Computed values

NaBa3FeO6 (space group R-3c) by DFT-HSE06 => calculated direct band gap 2.65 eV
Sc3NiCu2 (space group Cmmm), at 8 GPa by CHGNet 0.3.0 (machine-learned potential) => min. optical phonon freq. at Γ (imag. as negative) 36.99 cm^-1
La6TeO12 (space group R-3) by DFT-r2SCAN (remark: without LO-TO splitting) => top zone-centre optical mode 657 cm^-1
AuGeAs (space group C2), As-site vacancy, optimal growth conditions for forming the defect by r2SCAN with HSE06 band edges (remark: further charges may be stable) => formation energy (charge +1, Fermi level at VBM) 1.51 eV, formation energy (charge 0, Fermi level at VBM) 1.96 eV